compound & symmetry & experiment & theory & a-axis resistivity at 300 K [μΩ·cm] & ρ$_c$(300 K) [μΩ·cm] \\
\hline
Fe2Al & P-3m1 & - & GGA-PBEsol & 7.3 & 9.8 \\
Pd5Cu4 & I4/mmm & - & r²SCAN & 5.2 & 5.2 \\
Al$_2$Pd$_5$U & I4/mmm & - & GGA-PBEsol & 17 & 31 \\
CoFeLaC$_2$ & I$\bar{4}$m2 & - & r²SCAN & 20 & 16 \\
BaRh3Ga2 & P6/mmm & - & r²SCAN & 32 & 5.9 \\
AlB2-type TiB$_2$ & - & resistivity 9 μΩ cm (298 K, probably sintered sample), resistivity 6.5 μΩ cm (single crystal, along c, 293 K) & r²SCAN & 6.2 & 7.9 \\